Computed values

compound; space group; method; isochoric molar heat capacity at 50 K [J/(mol K)]; isochoric molar heat capacity at 100 K [J/(mol K)]; isochoric molar heat capacity at 200 K [J/(mol K)]; isochoric molar heat capacity at 298 K [J/(mol K)]; isochoric molar heat capacity at 600 K [J/(mol K)]; isochoric molar heat capacity at 1000 K [J/(mol K)]
tetragonal LaAcO2Te; I4mm; r²SCAN; 41.0; 71.0; 100.5; 112.0; 121.0; 123.5
monoclinic Cu2CdGeTeS3; Cm; r²SCAN; 66.4; 122.4; 170.4; 184.8; 196.0; 198.4